Calculated properties

## H6PmRh [R-3m, rhombohedral]
r²SCAN results
conventional cell volume (hexagonal axes, 24 atoms): 208.8 Å³

## Ag2O4Te [Fd-3m, cubic]
r²SCAN results
conventional cell volume (Z = 8): 826.0 Å³

## Mo3S6Se2W [Cm, monoclinic]
r2SCAN+D3(BJ) results
conventional cell volume: 445.1 Å³
number of formula units Z: 2
volume per atom: 18.55 Å³

## CaMoAsO6 [P312]
r²SCAN results
conventional cell volume: 111.2 Å³
number of atoms in the cell: 9
volume per atom: 12.36 Å³

## F6GaRh [C2/m, monoclinic]
r2SCAN+rVV10 results
conventional cell volume: 189.0 Å³
number of atoms in the cell: 16

## Mg5S3SeTe [Imm2, orthorhombic]
r²SCAN results
conventional cell volume: 504.6 Å³
number of formula units Z: 2

## pyrochlore Lu2O7Ti2 [Fd-3m, cubic]
MACE-MPA-0 (machine-learned potential) results
conventional cell volume (88 atoms): 1010 Å³

## perovskite CaH3Rb
r²SCAN results
conventional cell volume: 92.26 Å³
number of formula units Z: 1

## Cs2(NO2)Cl [Pmm2]
HSE06+D3 results
conventional cell volume: 149.7 Å³
number of formula units Z: 1

## CoAgAl3 [P3m1]
GGA-PBEsol results
conventional cell volume (Z = 1): 75.57 Å³

## AlGa2N3Zr6 [C2/m, monoclinic]
HSEsol results
conventional cell volume: 377.7 Å³
number of atoms in the cell: 24
volume per atom: 15.74 Å³

## BiHfTi2 [P4/mmm, tetragonal]
LDA results
conventional cell volume: 75.15 Å³
number of atoms in the cell: 4